DFT results

Q: What does r2SCAN+U give for the (101̄0) surface of Mn₃Nb₆O₁₁ (No. 164) (top layer a half layer of O, then MnO, from the bulk band edges)?
A: The surface electron affinity is 3.46 eV.

Task: estimate the r2SCAN meta-GGA result for La₂PdPtPAsO₂ (No. 25).
Answer: density 8.116 g/cm³, mean distance to the nearest neighbour 2.406 Å, mean distance from Pd to its 4 nearest neighbours 2.447 Å and mean distance from Pt to its 4 nearest neighbours 2.447 Å

Task: estimate the HSE12s result for the (100) surface of Ti₂BN (No. 63) (thickness t = 7.8 Å).
Answer: calculated band gap 0.00 eV

Q: What does r2SCAN+rVV10 with HSE06 band edges give for C substituting for As in HgGa₄As₄Se (No. 160) (lattice site 3a (0 0 0.85), growth environment most favourable for its incorporation)?
A: The formation energy with Fermi level in mid gap is 2.53 eV.

Q: What does r2SCAN meta-GGA give for Ti2Au6Al (P42/mnm)?
A: The resistivity times mean free path along worst axis is 22.1 ×10⁻¹⁶ Ω m².

Task: estimate the r2SCAN+rVV10 result for CsHIF (No. 8).
Answer: electron effective mass 0.38 electron masses

Q: What does r2SCAN meta-GGA give for Ta₂Fe₆B (No. 139)?
A: The largest spin moment within a sphere is 1.95 μB and the best other order less best altermagnet is -10 meV per magnetic atom.

Q: What does r2SCAN+rVV10 with HSE06 band edges give for interstitial Al in AuAlTe2 (Ibam) (remark: further charges may be stable)?
A: The zero phonon line (electron capture at charge +2) is 0.88 eV, the relaxation energy (electron capture at charge +2) is 0.11 eV, the mean phonon energy (electron capture at charge +2) is 18 meV, the lower bound on the Huang Rhys factor (electron capture at charge +2) is 6.0, the classical barrier to nonradiative capture (electron capture at charge +2) is 1.33 eV and the emission peak if radiative (electron capture at charge +2) is 0.77 eV.